Simulation summary

At the M11 level, Cs2KRbMg2Cd2Sb4 (Fmm2) shows a calculated band gap of 4.81 eV.
At the HSE level, rhombohedral InGeSe (R-3m) shows a calculated band gap of 0.69 eV.